1. monoclinic Fe23Zr4Hf9 [C2/m]: r²SCAN total spin moment 41.22 μB per formula unit
2. rhombohedral Co8TaZrHf2 [R3m]: r²SCAN magnetic moment 8.95 μB per formula unit
3. PdAgGa2 [P21]: r²SCAN total moment μ_tot 0.00 μB per formula unit
4. LiGdCu6O8 [P2/m]: r2SCAN+U total magnetic moment per formula unit 0.00 μB
5. tetragonal InRhBa2N [P4/mmm]: r2SCAN+rVV10 total magnetization per formula unit 0.00 μ_B
6. SrGeRuO5 [C2/c]: r²SCAN magnetic moment 0.00 μB/formula unit
7. rhombohedral Cu2Fe3 [R-3m]: PBEsol (remark: not the ground state) magnetic moment 3.44 μB/formula unit
8. tetragonal AuCoTi2 [P4/mmm]: r2SCAN+rVV10 (remark: another spin order may be lower) total spin moment 1.52 μB per formula unit